{"compound": "CaB2Se4", "space_group": "I4/m", "method": "PET-OMAD-S (machine-learned potential)", "heat of formation [eV atom⁻¹]": -0.58}
{"compound": "Zr2N2O", "space_group": "I4/mmm", "method": "r²SCAN", "remark": "without LO-TO splitting", "maximum zone-center phonon frequency (no LO-TO splitting) [cm-1]": 760}
{"compound": "PbLa3VO8", "space_group": "Cmcm", "system": "n-type conduction", "method": "HSE06 + SOC", "Seebeck coefficient α for a doping density of 1e+18/cm³ at 300 K [μV K⁻¹]": -730, "Seebeck coefficient α for a doping density of 1e+19/cm³ at 300 K [μV K⁻¹]": -532, "Seebeck coefficient α for a doping density of 1e+20/cm³ at 300 K [μV K⁻¹]": -335, "Seebeck coefficient α for a doping density of 1e+21/cm³ at 300 K [μV K⁻¹]": -148}
{"compound": "Mg4ZnSe5", "space_group": "R3m", "system": "magnesium interstitial (Mg_i), at the allowed chemical potentials that minimize its formation energy", "method": "r2SCAN+rVV10 with HSE06 band edges", "remark": "further charges may be stable", "E_form (EF at midgap) [eV]": 1.24}
{"compound": "Mn2VF6", "space_group": "P42/mnm", "method": "r2SCAN+U", "pressure coefficient of the band gap dE_g/dP [meV/GPa]": 5.7, "calculated volume deformation potential of the band gap aV [eV]": -0.55, "calculated logarithmic volume derivative of the minimum direct bandgap [eV]": -0.55, "logarithmic volume derivative of the magnetic moment": 0.07, "bulk modulus (K) [GPa]": 96.4}
{"compound": "CaFeSn3(100) surface", "space_group": "I4mm", "system": "9.4 Å thick layer", "method": "PBEsol", "remark": "doubtful: the cells may differ in a second way, such as a distortion that only some of them made, so their differences needn't come from the stated change", "electron work function [eV]": 4.03}
{"compound": "La6Ag5Au", "space_group": "Cmmm", "method": "r²SCAN", "450 nm reflectance [%]": 47, "550 nm reflectance [%]": 57, "633 nm reflectance [%]": 51, "650 nm reflectance [%]": 52}
{"compound": "YRuIn", "space_group": "P-62m", "system": "Ru-99 Moessbauer spectrometry", "method": "r²SCAN", "mean IS (vs. metallic Ru) [mm/s]": -0.19}
{"compound": "InAsTe3", "space_group": "P21/m", "method": "GW (G0W0@HSE06)", "calculated energy gap [eV]": 0.12}
{"compound": "GaB3N2P2", "space_group": "Cm", "system": "neutral phosphorus vacancy (V_P) (next to 2 B), 32-site supercell, all Δμ = 0 relative to the elemental phases", "method": "PET-OMat-S (machine-learned potential)", "remark": "doubtful: it includes the strain energy of another functional's geometry", "defect formation energy [eV]": 1.24}
{"compound": "MnRh4Zn3", "space_group": "Pmmm", "method": "r²SCAN", "remark": "metallic, and in good metals electrons carry most of the heat", "electronic contribution to the thermal conductivity (WF law, PBEsol, 300 K) [W/(m K)]": 56, "K/μ": 2.30, "P-wave velocity VP [km/s]": 5.43, "shear-wave speed cs [km/s]": 2.85, "mean sound velocity vm [km/s]": 3.18, "Debye characteristic temperature [K]": 399, "minimum phonon thermal conductivity [W/(m K)]": 1.1}
{"compound": "La2Ir3GaAl4", "space_group": "P-4m2", "method": "r²SCAN", "imaginary part of the interband dielectric function at 0.5 eV": 82, "imaginary part of the interband dielectric function at 0.75 eV": 44, "imaginary part of the interband dielectric function at 1 eV": 28, "imaginary part of the interband dielectric function at 1.25 eV": 25, "imaginary part of the interband dielectric function at 1.5 eV": 26, "imaginary part of the interband dielectric function at 2 eV": 16}
{"compound": "Mg5PdZn4", "space_group": "P4/mmm", "method": "r²SCAN", "unscreened Drude ħω_p [eV]": 7.37, "minimum principal-axis bare plasma energy ħω_p,min [eV]": 6.62, "lowest bulk plasmon energy [eV]": 12.22, "localized surface plasmon resonance quality factor −ε1/ε2 at 633 nm": 2.0, "solar absorptance αs (opaque) [%]": 15, "visible light transmission (VLT) through a 10 nm film [%]": 23}
{"compound": "K2YAcTe4", "space_group": "P2/m", "method": "r2SCAN+rVV10", "conduction-band effective mass [m₀]": 0.55}
{"compound": "MgSiAsP", "space_group": "I212121", "method": "r²SCAN", "remark": "without LO-TO splitting", "maximum zone-center phonon frequency (no LO-TO splitting) [cm-1]": 463}
{"compound": "BP", "space_group": "R-3m", "expt.": "BP (F-43m): cohesive energy 229 kcal/mol (four-coordinate structure); BP (cubic, F-43m): density 2.97 g/cm³", "method": "r²SCAN", "energy above the hull (EAH) [meV/atom]": 107, "crystal binding energy relative to isolated atoms [eV atom⁻¹]": 5.17, "density ρ [g cm⁻³]": 2.96}
{"compound": "BaCaSn", "space_group": "P4/nmm", "system": "at a temperature of 300 K", "method": "r²SCAN", "median mean free path of heat carriers [nm]": 14, "median vg of heat-carrying phonons [km/s]": 1.8, "median lifetime of the phonons responsible for heat conduction [ps]": 9.5}
{"compound": "NaBa2O6At", "space_group": "Fm-3m", "system": "-3.6% uniaxial deformation along [001], cell otherwise fixed", "method": "DSH", "calculated smallest direct gap [eV]": 4.549}
{"compound": "KH2PO3S", "space_group": "Cm", "method": "HSE06", "calculated energy gap [eV]": 6.00}
{"compound": "ZnSc2O4 spinel", "system": "scandium on the zinc site (Sc_Zn), at the allowed chemical potentials that minimize its formation energy", "method": "r2SCAN with HSE06 band edges", "remark": "further charges may be stable", "E_form (EF at midgap) [eV]": -0.50}
{"compound": "CsHBr2", "space_group": "I4/mcm", "method": "r²SCAN", "conduction-band effective mass [m₀]": 0.38}
{"compound": "Mg2CdZn2S5", "space_group": "I-4m2", "method": "r2SCAN+rVV10", "average volume per atom [A^3/atom]": 21.6}
{"compound": "PdAu6Al2", "space_group": "C2/m", "method": "r²SCAN", "elastic constant C44 [GPa]": 36.1, "elastic constant C55 [GPa]": 28.8, "elastic constant C66 [GPa]": 44.4, "elastic constant C15 [GPa]": 6.1, "elastic constant C25 [GPa]": 1.4, "elastic constant C35 [GPa]": 3.9}
{"compound": "NbW3S4Se4", "space_group": "P-6m2", "system": "(0001) biaxial strain, ε = -3%", "method": "HSE06+D3(BJ)", "calculated energy gap [eV]": 0.00}
{"compound": "BaH4I2O10·2H2O", "space_group": "C2/c", "method": "r2SCAN shifted to the HSE06 gap", "static index of refraction (electronic only)": 1.75, "electronic dielectric constant": 3.05, "refractive index at 589 nm": 1.77, "zero-frequency electronic birefringence Δn(0)": 0.055, "Δn at 589 nm": 0.058, "Abbe value": 38}
{"compound": "CaIn2P2", "space_group": "R-3m", "method": "r2SCAN+rVV10", "root-mean-square displacement of Ca along one axis at 0 K [Å]": 0.053, "root-mean-square displacement of In along one axis at 0 K [Å]": 0.040, "root-mean-square displacement of P along one axis at 0 K [Å]": 0.050}
{"compound": "VSbO5", "space_group": "C2/c", "method": "r²SCAN", "electron effective mass at 6° from the c axis [m₀]": 1.1, "effective electron mass in the b direction [m₀]": 1.2, "effective mass of electrons at an angle of 6° to the normal of the (100) plane [m₀]": 1.9}
{"compound": "BeAl2S4", "space_group": "I-42m", "system": "at 300 K", "method": "r²SCAN", "upper cut-off frequency enclosing 50% of the integrated spectral thermal conductivity κ(ω) for 100 nm grains [cm-1]": 108, "upper cut-off frequency enclosing 90% of the integrated spectral thermal conductivity κ(ω) for 100 nm grains [cm-1]": 203}
{"compound": "Y3AlC3", "space_group": "Pmma", "method": "r²SCAN", "phonon energy ħω below which 50% of the resistivity ρ(77 K) arises [meV]": 15}
{"compound": "SrPdBi2", "space_group": "P4/nmm", "method": "r2SCAN+rVV10", "calculated electronic band gap Eg with SOC included [eV]": 0.00}
{"compound": "BaOsIrB2", "space_group": "I-4m2", "method": "r2SCANh", "density ρ [g cm⁻³]": 9.92, "energy relative to competing phases [meV/atom]": -6}
{"compound": "LiMnIn2Cl5", "space_group": "Cmc21", "method": "r2SCAN+U+rVV10", "EFG Vzz (Li) [×10²¹ V/m²]": 0.093, "η of the EFG at Li": 0.64, "Li quadrupolar coupling constant CQ (absolute value) [MHz]": 0.090, "highest Li NQR frequency [MHz]": 0.048, "EFG Vzz (Mn) [×10²¹ V/m²]": 1.11, "η of the EFG at Mn": 0.60}